Calculated properties

formula	functional	remark	calculated energy gap of the slab [eV]
a-SiO2/largely crystalline HfO2 with a mixed AlO_x–LaO_x layer (50% Al, 50% La)	r2SCAN with HSE06's opening	a learned potential made the glass	4.985